DFT results

formula	symmetry	method	largest absolute integrated magnetization in any Fe atomic sphere [μB]	largest absolute integrated magnetization in any Ir atomic sphere [μB]
LaFeIrO₆	#149	DFT-HSE06	4.00	1.23